Task: estimate the r²SCAN result for monoclinic RaAu2S4O16 (space group No. 12).
Answer: average Bader volume per Ra atom 29.0 Å^3, average Bader volume per Au atom 20.6 Å^3, average Bader volume per S atom 3.7 Å^3 and average Bader volume per O atom 16.4 Å^3